PBEsol+D3(BJ) run on Li3Sb (Fm-3m), -0.8% (001) biaxial strain finished: harmonic average of the effective mass of holes over crystal directions = 0.260 m_e, total energy per atom referenced to zero strain = 0.424 meV/atom, average in-plane normal stress (+ tensile, − compressive) = -0.518 GPa
DFT (PBEsol) run on AlGaHgS4 (I-4) finished: harmonic average of the effective mass of holes over crystal directions = 0.418 m_e, VRH shear modulus G = 22.98 GPa, E_VRH = 58.20 GPa, second-order elastic constant C11 = 60.82 GPa, second-order elastic constant C12 = 28.16 GPa, second-order elastic constant C13 = 34.17 GPa
PBE+D3(BJ) run on cubic BAs (F-43m), -3% biaxial strain in the (001) plane finished: harmonic average of the effective mass of holes over crystal directions = 0.230 m_e, total energy per atom referenced to zero strain = 25.19 meV/atom, average in-plane normal stress (+ tensile, − compressive) = -10.38 GPa
r2SCAN+rVV10 run on W2S3Te (Pmc21), sheet, 1 layer (remark: doubtful) finished: harmonic average of the effective mass of holes over crystal directions = 3.005 m_e
mBJ run on T2-Al2C2Mg (P-3m1) finished: harmonic average of the effective mass of holes over crystal directions = 0.651 m_e
SCC-DFTB (tight binding) run on 2H-Si, +1.5% (0001) biaxial strain finished: harmonic average of the effective mass of holes over crystal directions = 0.183 m_e, total energy per atom referenced to zero strain = 6.299 meV/atom, average in-plane normal stress (+ tensile, − compressive) = 3.235 GPa [experiment: unstrained Si (Fd-3m): hole mass = 0.537 m_e]
DFT (PBE) run on GeO12Si4Sn (C2), -2% (001) biaxial strain finished: harmonic average of the effective mass of holes over crystal directions = 3.106 m_e, total energy per atom referenced to zero strain = 3.910 meV/atom, average in-plane normal stress (+ tensile, − compressive) = -1.890 GPa
DFT (PBE) run on Pb2S4SeZn3 (Imm2) (remark: doubtful) finished: harmonic average of the effective mass of holes over crystal directions = 0.518 m_e